compound; symmetry; theory; theoretical bandgap [eV]
Tl3PaGe2Te6; C2/m; r²SCAN+rVV10; 0.8